First-principles data

* InFeTa₆ [Pm3̄]: r2SCAN + spin-orbit coupling orbital moments (spins along a, Fe) 0.070 μB
* rubidium magnesium phosphate [Pnma]: r²SCAN density 2.95 g/cm³
* Sn₂PaLi₃Se₆ [C2/m]: r2SCAN shifted to the HSE06 gap refractive index at long wavelengths 2.89, electronic permittivity 8.36, refractive index at 589 nm 3.41, birefringence at long wavelengths 0.308, birefringence at 589 nm 0.590, onset of direct absorption at 1 per μm 2.02 eV
* CuCeRb₂F₈ [P1̄]: r2SCAN shifted to the HSE06 gap refractive index at 589 nm (at 24° from a) 1.55, refractive index at 589 nm (nearly perpendicular to the ac plane) 1.60, refractive index at 589 nm (along c) 1.67
* ZnScPS [P3m1]: r2SCAN+rVV10 density 3.76 g/cm³, energy above competing phases 27 meV/atom, cohesive energy 4.45 eV/atom
* ordered Cs₀.₅K₀.₂₅Rb₀.₂₅CaSb [I4mm], uniaxially strained by -1.5% along [100]: HSE calculated smallest direct gap 2.242 eV
* interface between Ta(110) and ZrO₂(001) (tetragonal zirconia structure): r2SCAN+rVV10 with HSE06 band edges electron barrier 1.09 eV
* δ-Ni₂Si(100) grown on orthorhombic Sb₂S₃(101): r2SCAN+rVV10 shortest distance across 2.14 Å, interface dipole -0.548 eV
* GaPtV₆(100) surface [Pm3̄], V₂Ga-terminated, with V beneath: r²SCAN work function 4.42 eV
* CoFeP₂O₈ [P2₁/m]: r2SCAN+U electron mass (along a) 11 m_e, electron mass (along b) 20 m_e
* LiCuCO3 [P21/c], Zn on Cu's site, in the growth that favours it most: r2SCAN with HSE06 band edges formation energy with Fermi level at valence band top (charge +1) 0.56 eV, formation energy with Fermi level at valence band top (charge 0) 2.29 eV, formation energy with Fermi level at valence band top (charge -1) 4.33 eV
* ZnOs₂U₂ [Immm]: r²SCAN nearest neighbours (Os–Zn) 2.64 Å, nearest neighbours (U–U) 2.70 Å
* CuPt-ordered In₀.₅Ga₀.₅P [R3m], 50% unlike-species pairs, R3m ordering: GGA-PBEsol calculated band gap 0.66 eV; vs observed: In0.5Ga0.5P (CuPt-ordered, R3m): band gap 1.85 eV (298 K, ordered alloy, smallest gap observed)
* Ca2Mg [Cmcm]: r²SCAN states at the Fermi level per eV per atom of its element (Ca 3d) 0.81
* ordered Mg₂.₅Zn₀.₅In₂ [P4/mmm]: r²SCAN colour CIELAB (L*) 94, colour CIELAB (a*) -2, colour CIELAB (b*) 1, colour CIELAB (C*) 3
* Zn₅PdCa₆ [Cmmm]: r²SCAN wavelength (dip in reflectance) 510 nm, reflectance (dip in reflectance) 42 %
* GdCuI [C2/m]: r2SCAN+rVV10 sizes of spin moments (with spin-orbit coupling, Gd) 7.08 μB
* WMn₂O₅ [C2/c]: r2SCAN+U shifted to the HSE06 gap calculated onset above band gap 0.22 eV, onset of direct absorption at 10 per μm 3.03 eV, direct absorption at 589 nm 0.00 per μm, efficiency of an ideal solar cell 0.5 μm thick by direct absorption 7.9 %
* Hf₂BaO₅ [C2/m], v_O, site multiplicity 4, Wyckoff letter i, coordinates 0.3, 0, 0.62: r2SCAN with HSE06 band edges (remark: further charges may be stable) emission width at 300 K (hole capture at charge +1) 0.66 eV
* MnNaRb₂F₆ [I4/mmm]: HSE (remark: the magnetic order is undecided) largest atomic moment 3.29 μB, magnetisation 0.30 T, lead of parallel spins over the best other order 0.0 meV per magnetic atom
* ordered Rh₂Hg₀.₅Zn₀.₅Te [P4mm]: r²SCAN shear modulus 22 GPa, Young's modulus 56 GPa
* cesium tetrachloroferrate(III) [Pnma]: r2SCAN+U+rVV10 shear modulus 3.8 GPa, Young's modulus 10.2 GPa, Poisson ratio 0.36, density 2.90 g/cm³, hydrostatic bulk modulus 12.5 GPa, universal anisotropy index 3.1; vs observed: density 2.74 g/cm³ (BaSO4 type, single crystal)
* MnLaFrTe₃ [Cmcm]: r2SCAN+rVV10 energy above hull 9 meV/atom, density 5.57 g/cm³, formation energy with spin-orbit coupling -1.354 eV/atom
* Ba5Mg2In [Pbam]: r²SCAN volume 46.1 Å³/atom